CuHf5Rh4 (P4/mmm) / r2SCAN / energy above hull: 58 meV/atom / cohesive energy: 6.48 eV/atom / states at Fermi level: 0.77 per eV per atom / unenhanced Sommerfeld coefficient: 18.2 mJ/(mol K²) / density: 13.26 g/cm³ / formation energy with spin-orbit coupling: -0.741 eV/atom
GePtSc2 (P2_1/m) / r2SCAN / energy above hull: 0.0 meV/atom / cohesive energy: 5.55 eV/atom / states at Fermi level: 0.12 per eV per atom / unenhanced Sommerfeld coefficient: 1.16 mJ/(mol K²) / density: 7.78 g/cm³ / formation energy with spin-orbit coupling: -1.133 eV/atom
BPd3Yb (Pm-3m) / r2SCAN / energy above hull: 148 meV/atom / cohesive energy: 4.71 eV/atom / states at Fermi level: 1.55 per eV per atom / unenhanced Sommerfeld coefficient: 18.30 mJ/(mol K²) / density: 10.7 g/cm³ / formation energy with spin-orbit coupling: -0.616 eV/atom
GaPdSc4Zn2 (R-3m) / r2SCAN / energy above hull: 5 meV/atom / cohesive energy: 3.86 eV/atom / states at Fermi level: 0.57 per eV per atom / unenhanced Sommerfeld coefficient: 10.72 mJ/(mol K²) / density: 5.51 g/cm³
TlCuSbTe3 (P21/m) / r2SCAN+rVV10 / energy above hull: 28 meV/atom / cohesive energy: 2.96 eV/atom / states at Fermi level: 0.37 per eV per atom / unenhanced Sommerfeld coefficient: 5.28 mJ/(mol K²) / density: 7.04 g/cm³ / formation energy with spin-orbit coupling: -0.137 eV/atom
GaTa3 (Cmcm) / r2SCAN / energy above hull: 49 meV/atom / cohesive energy: 6.86 eV/atom / states at Fermi level: 0.39 per eV per atom / unenhanced Sommerfeld coefficient: 3.64 mJ/(mol K²) / density: 14.87 g/cm³ / formation energy with spin-orbit coupling: -0.190 eV/atom
CaCo2PSi (I4mm) / r2SCAN / energy above hull: 21 meV/atom / cohesive energy: 4.64 eV/atom / states at Fermi level: 0.47 per eV per atom / unenhanced Sommerfeld coefficient: 5.55 mJ/(mol K²) / density: 5.04 g/cm³
NiRu2Sc4Zn (R-3m) / r2SCAN / energy above hull: 26 meV/atom / cohesive energy: 4.90 eV/atom / states at Fermi level: 0.56 per eV per atom / unenhanced Sommerfeld coefficient: 10.56 mJ/(mol K²) / density: 6.35 g/cm³